DFT results

At the LDA level, CdMg6S7 (space group R3m, No. 160) (remark: doubtful: it includes the strain energy of another functional's geometry) shows a formation energy of -1.39 eV/atom.

At the r2SCAN level, Y2FeB6 (space group Pbam, No. 55) shows a plasma frequency of 1.53 eV, a rms Fermi velocity of 2.84 ×10⁵ m/s, a resistivity times mean free path of 64.8 ×10⁻¹⁶ Ω m², a lowest plasma frequency of 1.34 eV, a highest plasma frequency of 1.66 eV and a resistivity times mean free path along best axis of 53.0 ×10⁻¹⁶ Ω m².

According to r2SCAN+rVV10 with HSE06 band edges, a Sc atom occupying a Hf lattice site in HfS2 (space group P6_3/mmc, No. 194) (remark: further charges may be stable) has a transition level above valence band (0/-1) of 0.21 eV and a transition level below conduction band (0/-1) of 1.67 eV.

According to TM, Cd5Hg2Se7 (space group R3m, No. 160) (remark: doubtful: it includes the strain energy of another functional's geometry) has a formation energy of -0.40 eV/atom.

At the r2SCAN level, the (101) surface of NaNdO2 (space group I41/amd) (ending in Na over O, from the bulk band edges) (remark: 4f levels left out) shows a surface ionization energy of 4.77 eV.

At the r2SCAN level, Bi2O3 (space group Pm) shows a hole mass (at 3° from c) of 1.7 m_e, a hole mass (along b) of 2.1 m_e and a hole mass (at 3° from the normal to the bc plane) of 2.9 m_e.

At the r2SCAN level, TmCu4Al8 (space group I4/mmm, No. 139) shows an interband ε2 (0.5 eV) of 80, an interband ε2 (0.75 eV) of 78, an interband ε2 (1 eV) of 56, an interband ε2 (1.25 eV) of 51, an interband ε2 (1.5 eV) of 41 and an interband ε2 (2 eV) of 34.

According to r2SCAN, the Hf5Ge3(10-10) surface (space group P6_3/mcm, No. 193) (Ge termination above Hf) has a surface energy of 1.90 J/m2.

At the PBEsol level, CsBrCl2 (space group P6_3/mmc, No. 194) ((0001)-plane biaxial strain: +1%) shows a volume of 49.6 Å³/atom.

At the r2SCAN level, Ca2AgGe2 (space group C2/m, No. 12) shows an electrons per atom (filled shells, Ag 4d) of 9.8, a band centre from the Fermi level (filled shells, Ag 4d) of -5.18 eV, an electrons per atom (filled shells, Ge 4s) of 1.6, a band centre from the Fermi level (filled shells, Ge 4s) of -8.34 eV, an electrons per atom (filled shells, Ge 4p) of 3.7 and a band centre from the Fermi level (filled shells, Ge 4p) of -2.17 eV.

According to HSE12, a (10-10)-cut slab of K2AlF6 (around 10 Å in thickness, indices relative to the ordered structure's axes, outermost K exchanged for Cs) has a computed band gap of 0.00 eV.

According to HSE06, K3Ag2PbCl9 (space group P-3m1, No. 164) has a computed band gap with spin-orbit coupling of 0.00 eV.

At the r2SCAN+U level, PbMnO(BO3) (space group Pnma, No. 62) shows a nearest neighbours (B–O) of 1.36 Å, a nearest neighbours (Mn–O) of 1.89 Å and a nearest neighbours (Pb–O) of 2.37 Å.

At the r2SCAN with HSE06 band edges level, a Si atom occupying a B lattice site in Ca3(BO3)2 (space group R-3c, No. 167) (Δμ at the growth limit of lowest defect ΔH_f) shows a formation energy with Fermi level at valence band top (charge +1) of -1.24 eV, a formation energy with Fermi level at valence band top (charge 0) of 2.19 eV and a formation energy with Fermi level at valence band top (charge -1) of 5.95 eV.

At the PET-OMat-S (machine-learned potential) level, In2AuAlSb2P2 (space group P1, No. 1) shows a bulk modulus of 50 GPa.

At the r2SCAN level, schiavinatoite (NbBO4) (temperature: 300, grain: 20) shows a lattice thermal conductivity along c at 300 K by the Boltzmann equation in r2SCAN of 46.24 W/(m K).

According to r2SCAN+rVV10 shifted to the HSE06 gap, K3UV2Se6 (space group C2/m) has a refractive index at long wavelengths of 2.78, an electronic permittivity of 7.70, a birefringence at long wavelengths of 0.629, a birefringence at 589 nm of 1.300 and an onset of direct absorption at 1 per μm of 1.41 eV.

According to r2SCAN, the Fe7Al12(0 1 -1) surface (space group P-1, No. 2) has a work function of 4.31 eV.

According to HSE06, BaThBr6 (space group Pmma, No. 51) has a computed layer band gap of 4.05 eV.

According to SCAN+rVV10, Al3Ge (space group Fm-3m, No. 225) has a formation energy of 0.11 eV/atom.

At the r2SCAN level, Ti3FeRh4 (space group C2/m, No. 12) shows a volume of 14.3 Å³/atom.

At the r2SCAN with HSE06 band edges level, a vanadium atom occupying a Cd lattice site in Na3Cd2AsO6 (space group C2/m, No. 12) (Δμ at the growth limit of lowest defect ΔH_f) shows a formation energy with Fermi level in mid gap of 0.55 eV.

Measurements on Ca12Al14O33 (I-43d) find a formation enthalpy of -19414 kJ/mol (298 K). At the optB86b-vdW level, Ca12Al14O33 (space group I-4, No. 82) shows a formation energy of -3.21 eV/atom.

According to r2SCAN, Y2RhPd3Ge4 (space group P-4m2, No. 115) has an elastic constant (C11) of 166 GPa, an elastic constant (C12) of 101 GPa, an elastic constant (C13) of 124 GPa, an elastic constant (C33) of 169 GPa, an elastic constant (C44) of 40.1 GPa and an elastic constant (C66) of 51.6 GPa.

At the r2SCAN0 level, BeZn3TeS3 (space group Ima2, No. 46) shows a median energy of the optical transitions of 7.827 eV.

According to HSE06, CaCr2S4 (space group Pnma, No. 62) has a computed least direct gap of 2.11 eV.

At the r2SCAN level, Ca2Ni3PtP4 (space group P-4m2) shows a volume of 14.9 Å³/atom.

According to HSE06, BaMgS2O8 (space group R-3, No. 148) ((10-10)-plane biaxial strain: -1.2%) has a computed smallest direct gap of 8.299 eV.

At the r2SCAN with HSE06 band edges level, the Al self-interstitial in ordered Ga0.125Al0.875N (space group Cm, No. 8) (Δμ at the growth limit of lowest defect ΔH_f) shows a formation energy with Fermi level in mid gap of 7.46 eV.

According to r2SCAN+rVV10, Ca2CdAs2 (space group Cmc2_1, No. 36) (calculated at 300 K) has a lattice thermal conductivity within one 100 nm grain (a) of 1.9 W/(m K), a lattice thermal conductivity within one 100 nm grain (b) of 0.99 W/(m K) and a lattice thermal conductivity within one 100 nm grain (c) of 1.2 W/(m K).

According to r2SCAN, Pd6CuSn (space group P4/mmm) has a nearest neighbours (Pd–Cu) of 2.71 Å, a nearest neighbours (Pd–Pd) of 2.71 Å and a nearest neighbours (Pd–Sn) of 2.79 Å.

At the r2SCAN0 level, ordered AlP0.4As0.6 (space group Imm2, No. 44) (constrained to the Ga5P2As3 lattice) shows a computed smallest direct gap of 3.098 eV.